Computed values

MoCoPd₃P₅ (space group P2₁/m, no. 11) by r2SCAN+rVV10 → volume of the unit cell 566.8 Å³, number of atoms in the cell 40
VCr₇ (space group Pm3̄, no. 200) by DFT-HSE06 → volume of the unit cell (8 atoms) 91.68 Å³
Yb₃Ge₈ (space group P1̄, no. 2) by DFT-r2SCAN → volume of the unit cell (22 atoms) 467.5 Å³
marcasite-type ruthenium diarsenide (space group Pnnm, no. 58) by DFT-r2SCAN → volume of the unit cell (Z = 2) 101.2 Å³